DFT results

When hexagonal Hf$_{18}$C$_{12}$Te$_5$ (space group P$\bar{6}$2m, hexagonal) is calculated with DFT (r2SCAN), the K$_0$ is 164 GPa.
We ran DFT (PBEsol) on tetragonal InCd$_3$S$_4$ (space group I$\bar{4}$2m, tetragonal) and found that its K$_0$ is 56 GPa.
We ran DFT (PBEsol) on rhombohedral Pt$_2$NaTe$_3$ (space group R$\bar{3}$m, rhombohedral) and found that its K$_0$ is 29 GPa.
We ran DFT (PBEsol) on orthorhombic Y$_2$Se$_2$Te (space group Immm, orthorhombic) and found that its K$_0$ is 41 GPa.
We ran r2SCAN+rVV10 on rhombohedral Ca$_2$Ba$_6$As$_2$Te$_5$ (space group R$\bar{3}$m, rhombohedral) and found that its K$_0$ is 35 GPa.
We ran DFT (r2SCAN) on rhombohedral Fe$_9$Sc$_2$Ho (space group R$\bar{3}$m, rhombohedral) and found that its K$_0$ is 118 GPa.
When orthorhombic CuGeO$_3$ (space group Pmma, orthorhombic) is calculated with r2SCAN+U, the K$_0$ is 52 GPa. As measured, it has a bulk modulus of 39.5 GPa (orthorhombic, hydrostatic pressure medium, high-pressure X-ray diffraction).
We ran DFT (r2SCAN) on argyrodite Cu$_8$SiS$_6$ and found that its K$_0$ is 80 GPa.
We ran r2SCAN+U on 3R-RhCuO$_2$ and found that its K$_0$ is 180 GPa.
When Sm5Mg14Bi5 (space group P4/mmm) is calculated with DFT (r2SCAN), the K$_0$ is 47 GPa.
We ran DFT (r2SCAN) on tetragonal Al$_2$CoMn (space group P4/mmm, tetragonal) and found that its K$_0$ is 119 GPa.
We ran PET-OMat-S (machine-learned potential) on tetragonal AuPdTi$_4$ (space group P4/mmm, tetragonal) and found that its K$_0$ is 131 GPa.
We ran DFT (r2SCAN) on Mo3FeNi2N (space group Fd-3m) and found that its K$_0$ is 257 GPa.
When α-NdB$_3$O$_6$ is calculated with DFT (r2SCAN), the K$_0$ is 136 GPa.
We ran DFT (r2SCAN) on tetragonal Al$_4$RhNi$_3$ (space group P4/mmm, tetragonal) and found that its K$_0$ is 186 GPa.
When LaAuS2 (space group Pnnm) is calculated with MACE-MPA-0 (machine-learned potential), the K$_0$ is 46 GPa.
When orthorhombic Ta$_4$FeNiO$_{12}$ (space group Cmmm, orthorhombic) is calculated with r2SCAN+U, the K$_0$ is 208 GPa.
When hexagonal MgCN$_2$ (space group P6$_3$/mmc, hexagonal) is calculated with DFT (r2SCAN), the K$_0$ is 106 GPa.
When orthorhombic PdMgEu (space group Pnma, orthorhombic) is calculated with r2SCAN+rVV10, the K$_0$ is 56 GPa.
When AuAgBr6 (space group P312) is calculated with DFT-LDA, the K$_0$ is 47 GPa.
When IrAsP (space group P21) is calculated with DFT (r2SCAN), the K$_0$ is 187 GPa.
We ran r2SCAN+rVV10 on trigonal In$_2$CaTe$_3$ (space group P$\bar{3}$m1, trigonal) and found that its K$_0$ is 44 GPa.
When monoclinic Zn$_3$Rh$_2$Y$_2$ (space group C2/m, monoclinic) is calculated with DFT (r2SCAN), the K$_0$ is 101 GPa.
We ran DFT (r2SCAN) on tetragonal ordered W$_{0.5}$Mo$_{0.5}$ (space group P4/nmm, tetragonal) and found that its K$_0$ is 296 GPa.